| Formula | Space group | Case | Theory | E_surf [J/m^2] |
|---|---|---|---|---|
| Sn₆S₅ | C2/m, No. 12 | (131) facet | r2SCAN+rVV10 | 0.25 |
| HfPb₂Se₄ | Pbam, No. 55 | (210) facet | r2SCAN+rVV10 | 0.39 |
| AuLa | Pnma, No. 62 | (100) facet, top layer La, then Au | r2SCAN | 0.99 |
| Hf₅Ba₆S₁₆ | I4/mmm, No. 139 | (001) facet, top layer S, then Ba | r2SCAN+rVV10 | 0.45 |
| Al₂PtHf₆ | P-62m, No. 189 | (10-11) facet | r2SCAN | 2.11 |
| CuHf₂Ge₄ | Cmcm, No. 63 | (111) facet | r2SCAN | 1.52 |
| GaLa₆Sb₂ | P-62m, No. 189 | (10-10) facet, 22.1 Å thick layer | r2SCAN | 0.78 |
| SiCH₄Br | Pbca, No. 61 | (100) facet | r2SCAN | 0.03 |